Q: What does r2SCAN meta-GGA give for CoIrAl2 [Fm-3m, No. 225]?
A: The net magnetic moment is 0.00 μB per formula unit.

Task: estimate the PBE+U result for Mn3Ru4AgO12 [Im-3, No. 204] (remark: another spin order may be lower).
Answer: total magnetic moment per formula unit 6.0 μB

Q: What does PBEsol+SOC give for MnO [P42/mmc] (remark: not the ground state)?
A: The magnetic moment is 3.19 μB/formula unit.

Task: estimate the r2SCAN meta-GGA result for Pt14AlGe [P4/mmm, No. 123].
Answer: total magnetic moment 0.00 μB per formula unit

Task: estimate the r2SCAN+rVV10 result for NaAg2TaTe4 [I-42m, No. 121].
Answer: magnetic moment 0.00 μB/formula unit

Q: What does r2SCAN+D4 give for AlZrTe3Cl [P-3m1, No. 164]?
A: The total spin moment is 0.00 μB/formula unit.

Task: estimate the HSE06 hybrid DFT result for CsBrF2 [P4/mmm].
Answer: total spin moment 0.00 μB/formula unit

Q: What does r2SCAN meta-GGA give for YCrS3 [Pnma]?
A: The net magnetic moment is 3.0 μB per formula unit.

Q: What does r2SCAN meta-GGA give for LiAlSiO4 [P6_222, No. 180]?
A: The net magnetic moment per f.u. is 0.00 μB.

Q: What does r2SCAN meta-GGA give for Ti2Co3Sn [P-3m1]?
A: The magnetic moment is 3.0 μB/formula unit.

Task: estimate the HSE06 hybrid DFT result for Sr3Lu(BO3)3 [R-3, No. 148].
Answer: magnetic moment per formula unit 0.00 μB

Task: estimate the vdW-DF3-opt2 result for magnesiochromite (MgCr2O4) (remark: in its own antiferromagnetic order).
Answer: magnetic moment 0.00 μB/formula unit

Q: What does r2SCAN meta-GGA give for LaTh2BiSb2 [P-3m1, No. 164]?
A: The net moment per formula unit is 0.00 μB.

Q: What does HSE06 hybrid DFT give for Ce2PdPt5Al4 [Cmmm, No. 65] (remark: another spin order may be lower)?
A: The total magnetic moment per formula unit is 2.06 μB.

Q: What does r2SCAN meta-GGA give for Ta4CrMn [P4/mmm, No. 123]?
A: The net magnetic moment is 0.26 μB per formula unit.

Q: What does r2SCAN meta-GGA give for NaCaTi3NbV2Co6Sb8 [Pm, No. 6]?
A: The magnetic moment is 0.00 μB per formula unit.

Task: estimate the r2SCAN+rVV10 result for C16H32CoN6O14 [P-1, No. 2].
Answer: total magnetic moment 3.00 μB/formula unit

Q: What does DFT (PBE) give for CrSeBr [I4_1md, No. 109]?
A: The M_tot is 3.0 μB per formula unit.

Task: estimate the HSE06 hybrid DFT result for SmRuGe [P4/nmm, No. 129] (remark: other calculations of this phase find no net moment).
Answer: total spin moment per formula unit 6.01 μB

Task: estimate the r2SCAN meta-GGA result for Ti2ReRh [Fm-3m, No. 225].
Answer: total magnetic moment per formula unit 0.00 μB

Task: estimate the DFT (PBEsol) result for Ir9Si10 [P21/m].
Answer: total magnetic moment 0.00 μB per formula unit

Task: estimate the revPBE result for CsTiBr3 [P63/mmc] (remark: other calculations of this phase find no net moment).
Answer: total magnetic moment 1.52 μB/formula unit

Task: estimate the r2SCAN+rVV10 result for MnSbO4 [I4_1/a, No. 88].
Answer: total spin moment 4.00 μB per formula unit

Task: estimate the HSE06 hybrid DFT result for CaGa2As2 [R-3m].
Answer: total spin moment per formula unit 0.00 μB

Q: What does r2SCAN meta-GGA give for Zr4Ga3Ge [Imm2]?
A: The magnetic moment is 0.00 μB per formula unit.

Q: What does r2SCAN meta-GGA give for NaCu2S2 [R-3m]?
A: The total magnetic moment per formula unit is 0.00 μB.

Task: estimate the HSEsol result for PbMg7Cd24Te32 [Fmm2, No. 42].
Answer: total magnetic moment 0.00 μB per formula unit

Q: What does r2SCAN+rVV10 give for V4WRu3 [Im-3m, No. 229]?
A: The magnetic moment is 1.27 μB per formula unit.

Q: What does LAK give for Li4ZnP2 [R3m]?
A: The total magnetic moment is 0.00 μB per formula unit.

Task: estimate the DFT (PBE) result for zircon-type YbVO4.
Answer: net moment 1.00 μB/formula unit

Task: estimate the r2SCAN meta-GGA result for CaH2 [P4_2/mnm, No. 136].
Answer: total spin moment 0.00 μB/formula unit

Task: estimate the r2SCAN meta-GGA result for GdBi2 [P4/nmm, No. 129].
Answer: magnetic moment per formula unit 0.00 μB